DFT results

Formula  Space group  Case  Theory  Valence band maximum below the vacuum level [eV]  measured
Rb2Se3(010) surface  Cmc21  outermost layer Se, subsurface 2 Se, from the bulk band edges  r2SCAN+rVV10  4.84  -
CaBi2O4  C2/c  (10-1) surface  r²SCAN  5.18  -
K2TlBr3(001) surface  Immm  20.9 Å film  r²SCAN  5.15  -
MgTa2S4(100) surface  Pnnm  -  r²SCAN  2.73  -
RbMnP2O7(100) surface  P21/c  outermost layer O, subsurface PO and 2 O, from the bulk band edges  r2SCAN+U  9.04  -
cubic calcium titanate(210) surface  -  outermost layer TiO2, subsurface CaO, from the bulk band edges  r²SCAN  6.02  -
CdSiPAs  Cc  (010) surface, 4.1 Å film  HSE  5.92  -
Hf2ZrSn2S10  Cm  sheet, 1 layer  r2SCAN+rVV10  6.93  -
Sn4(C2O4)(PO4)2(011) surface  P21/c  outermost layer O, subsurface SnO, P and SnO, from the bulk band edges  r²SCAN  6.63  -
keatite (silica)  P43212  (101) slab, outermost layer SiO, subsurface O, from the bulk band edges  HSE  9.64  SiO2 (amorphous): surface ionisation energy = 9.4 eV
Mg4TeS3(11-20) surface  R3m  -  r2SCAN+rVV10  5.60  -
Rb3BiSe3(210) surface  P213  outermost layer Bi, subsurface Rb, from the bulk band edges  r2SCAN+rVV10  4.27  -
SiBiTe3  -  2D sheet  sX-LDA  5.80  -
K3Ca12Bi4Se3I3Br6(100) surface  Pm-3n  -  r²SCAN  3.55  -
C30H28CuN8O6S2  P-1  (010) surface, ending in S over C, N, H (out of H2N), Cu, C, HN (out of H2N) and C, from the bulk band edges  r2SCAN+rVV10  6.50  -
Cu2ScO4  C2/c  (11-1) surface, ending in O over O and 3 Cu, from the bulk band edges  HSE  8.33  -